First-principles data

Q: What does LDA give for tetragonal Cd2 S1 Se1 (space group P4/mmm)?
A: The cell volume is 81.92 Å³, the number of formula units Z is 1 and the volume per atom is 20.48 Å³.

Task: estimate the LDA result for rhombohedral CsGeI3 (cesium germanium triiodide) (space group R3m).
Answer: cell volume (hexagonal axes) 584.8 Å³ and number of atoms in the cell 15